First-principles data

monoclinic Y₂SiO₅ (P2₁/c), substitutional Al impurity at the Si site (Al_Si), in the growth that favours it most
functional: r²SCAN with HSE06 band edges
remark: further charges may be stable
formation energy E_f of the defect with charge 0 for a Fermi level at the top of the valence band: 1.89 eV
formation energy E_f of the defect with charge -1 for a Fermi level at the top of the valence band: 3.15 eV

monoclinic Mn₃Sc₅Ca (P2₁/m)
functional: r²SCAN
mass density: 3.46 g/cm³
energy relative to competing phases: 70 meV per atom
crystal binding energy relative to isolated atoms: 3.54 eV/atom
total DOS at the Fermi energy: 0.74 per eV per atom

hexagonal Bi₃Y₅S (P6₃/mcm)
functional: r²SCAN+rVV10
density of states at the Fermi energy including spin-orbit interaction: 0.56 per eV per atom

Er2Ge2O7 (P41212)
functional: r²SCAN
remark: 4f levels left out
band-gap shift per unit pressure: 36.9 meV/GPa
calculated band gap volume deformation potential: -5.77 eV
calculated change in the smallest direct energy gap per unit volumetric strain: -5.77 eV
bulk modulus: 157 GPa